crystal & symmetry & system & theory & remark & result \\
\hline
cubic Mg6NiO8 & Fm-3m & - & r2SCAN+U & - & net spin moment 0.00 μB/atom \\
orthorhombic CaYCuTeS2 & Cmcm & 600 K & r²SCAN & - & median free path of the heat carriers 13 nm; median velocity of the phonons responsible for heat conduction 2.3 km s⁻¹; median relaxation time of heat-carrying phonons 5.0 ps \\
monoclinic NaLi2AgSr2S4 & Cm & - & r²SCAN & - & mean high-frequency relative permittivity 4.387; isotropically averaged refractive index n(λ → ∞) 2.095 \\
monoclinic Bi2Se3 & P21/m & (100) surface, t_film = 21.7 Å & optB86b-vdW & - & valence band maximum below the vacuum level 5.75 eV \\
Ba2AgGaN & P21/m & - & r2SCAN+rVV10 & - & C44 16.1 GPa; C55 16.5 GPa; C66 12.2 GPa; C15 -1.4 GPa; C25 -3.3 GPa; C35 5.7 GPa \\
TiNbMnCo & P4mm & - & r²SCAN & - & plasma energy ħω_p 4.07 eV; v_F,rms 3.57 ×10⁵ m/s; ρ·λ 11.8 ×10⁻¹⁶ Ω m²; plasma frequency along the direction where it is lowest 4.02 eV; maximum Drude plasma frequency 4.17 eV; ρλ along the most favorable axis 11.0 ×10⁻¹⁶ Ω m² \\
orthorhombic BaCuMgTe3 & Cmcm & - & r2SCAN+rVV10 & - & product of resistivity and electron mean free path along the least favourable axis 67.7 ×10⁻¹⁶ Ω m² \\
triclinic C16H11ClN2O4 & P-1 & - & r2SCAN+rVV10 shifted to the HSE06 gap & - & refractive index extrapolated to infinite wavelength 1.89; ε_inf 3.56; real refractive index (589 nm) 1.97; birefringence in the long-wavelength limit 0.605; birefringence Δn at 589 nm 0.725; Abbe no. 13 \\
monoclinic InSiTe3 & C2/m & - & r2SCAN+rVV10 & - & ΔE_hull 0.0 meV/atom; crystal binding energy relative to isolated atoms 3.29 eV atom⁻¹; mass density 5.52 g/cm3; DFT+SOC formation energy -0.287 eV atom⁻¹ \\
orthorhombic MnCr2TeO8 & Cmmm & - & HSE & - & largest sphere-integrated Mn moment magnitude 2.58 μB; largest sphere-integrated Cr moment magnitude 2.38 μB \\
orthorhombic K2NaI3 & Immm & (100) surface, t_film = 9.5 Å & PBEsol+D3(BJ) & - & valence band maximum below the vacuum level 5.44 eV \\
monoclinic Rb2KScBr6 & P21/c & - & r2SCAN+rVV10 & - & average volume of rubidium atoms by Bader partitioning 29.3 Å^3; average volume of potassium atoms by Bader partitioning 20.7 Å^3; average volume of scandium atoms by Bader partitioning 10.3 Å^3; average volume of bromine atoms by Bader partitioning 42.3 Å^3 \\
tetragonal HfTi2SnC & P4/mmm & - & r²SCAN & - & size of the spin moment per titanium atom with spin-orbit interaction included 0.38 μB \\
orthorhombic Mg3ZnO4 & Cmmm & holes & HSE06+SOC & - & (PF/τ)_max (300 K) 57 ×10¹⁰ W/(m K² s); (PF/τ)_max (600 K) 81 ×10¹⁰ W/(m K² s); (PF/τ)_max (900 K) 91 ×10¹⁰ W/(m K² s) \\
amorphous Sb57Se43 & - & - & r2SCAN+rVV10 & a learned potential made the glass; this method failed its lab check; its conductivities tend to be low & thermal conductivity (Allen-Feldman, 100 K) 0.161 W/(m·K); thermal conductivity (Allen-Feldman, 150 K) 0.170 W/(m·K); thermal conductivity (Allen-Feldman, 200 K) 0.173 W/(m·K); thermal conductivity (Allen-Feldman, 250 K) 0.175 W/(m·K); thermal conductivity (Allen-Feldman, 400 K) 0.177 W/(m·K); thermal conductivity (Allen-Feldman, 500 K) 0.178 W/(m·K) \\
orthorhombic PNO & I212121 & uniaxially strained by -1.6% along [100] & r2SCAN+D4 & - & lowest optical phonon frequency at Γ (imaginary shown as negative) 240.2 cm-1; mean high-frequency relative permittivity 3.093; isotropically averaged refractive index n(λ → ∞) 1.759 \\